Computed values

- Mg2O8Pt3 [C2/m, monoclinic], free holes: HSE06+SOC Seebeck coefficient at 600 K (doping 1e+18 per cm³) 736 μV/K, Seebeck coefficient at 600 K (doping 1e+19 per cm³) 538 μV/K, Seebeck coefficient at 600 K (doping 1e+20 per cm³) 341 μV/K, Seebeck coefficient at 600 K (doping 1e+21 per cm³) 156 μV/K
- O12PbRb2Te3 [R-3m, rhombohedral]: DFT-r2SCAN energy above hull 0.0 meV/atom, cohesive energy 3.80 eV/atom, density 5.77 g/cm³, formation energy with spin-orbit coupling -1.258 eV/atom